Computed values

r2SCAN run on hexagonal Mn2FeBe3 (space group P63/mmc, hexagonal) finished: density = 5.36 g/cm^3, cohesion energy = 3.84 eV/atom, total density of states (TDOS) at E_F = 0.425 per eV per atom
r2SCAN run on tetragonal Li2PdSn2 (space group I41/amd, tetragonal) finished: density = 6.05 g/cm^3, energy above the lowest-energy combination of other phases = -18 meV per atom, cohesion energy = 3.26 eV/atom, total density of states (TDOS) at E_F = 0.33 per eV per atom
r2SCAN run on RbMoO3 (space group Pm-3m) finished: density = 6.11 g/cm^3, energy above the lowest-energy combination of other phases = 101 meV per atom, cohesion energy = 5.10 eV/atom, total density of states (TDOS) at E_F = 0.22 per eV per atom
r2SCAN run on rhombohedral ThPt5Ga (space group R-3m, rhombohedral) finished: density = 16.99 g/cm^3, energy above the lowest-energy combination of other phases = 64 meV per atom, cohesion energy = 6.16 eV/atom, total density of states (TDOS) at E_F = 0.52 per eV per atom
r2SCAN run on rhombohedral Ti6MoGe (space group R-3m, rhombohedral) finished: density = 5.78 g/cm^3, energy above the lowest-energy combination of other phases = 145 meV per atom, cohesion energy = 4.84 eV/atom, total density of states (TDOS) at E_F = 0.80 per eV per atom
r2SCAN+rVV10 run on Ca5Pb3 (space group P63/mcm) finished: density = 5.23 g/cm^3, energy above the lowest-energy combination of other phases = 29 meV per atom, cohesion energy = 3.22 eV/atom, total density of states (TDOS) at E_F = 0.72 per eV per atom
r2SCAN+U run on triclinic CrTh(PO4)2 (space group P-1, triclinic) finished: density = 5.59 g/cm^3, energy above the lowest-energy combination of other phases = 47 meV per atom
BEEF-vdW run on cubic DyHfGa6 (space group Fm-3m, cubic) finished: density = 8.45 g/cm^3, total density of states (TDOS) at E_F = 0.29 per eV per atom
PBE run on cubic LuScIrPt (space group F-43m, cubic) finished: density = 13.59 g/cm^3, energy above the lowest-energy combination of other phases = 88 meV per atom, cohesion energy = 6.35 eV/atom, total density of states (TDOS) at E_F = 0.52 per eV per atom
PBE run on orthorhombic BaCaPb (space group Pnma, orthorhombic) finished: density = 5.38 g/cm^3, energy above the lowest-energy combination of other phases = -45 meV per atom, cohesion energy = 2.85 eV/atom
PBE run on BaGaCl5 (space group P4/nbm) finished: density = 2.79 g/cm^3, energy above the lowest-energy combination of other phases = 68 meV per atom, cohesion energy = 3.42 eV/atom
r2SCAN+rVV10 run on (ClO2)IrF6 (space group Pmmn) finished: density = 4.31 g/cm^3, energy above the lowest-energy combination of other phases = 45 meV per atom, cohesion energy = 3.14 eV/atom
r2SCAN+rVV10 run on rhombohedral Cs4MgP2 (space group R-3m, rhombohedral) finished: density = 3.26 g/cm^3, energy above the lowest-energy combination of other phases = 82 meV per atom, cohesion energy = 2.18 eV/atom
r2SCAN run on calcium carbide-II finished: density = 2.21 g/cm^3, energy above the lowest-energy combination of other phases = 90 meV per atom, cohesion energy = 5.91 eV/atom; vs experiment: density = 2.17 g/cm³ (II, X-ray density)
r2SCAN run on monoclinic LiLuO2 (space group C2/c, monoclinic) finished: density = 7.46 g/cm^3, energy above the lowest-energy combination of other phases = 37 meV per atom, cohesion energy = 6.01 eV/atom
r2SCAN run on YOs2O6 (space group P21/m) finished: density = 9.00 g/cm^3, energy above the lowest-energy combination of other phases = 24 meV per atom, cohesion energy = 6.04 eV/atom, total density of states (TDOS) at E_F = 0.34 per eV per atom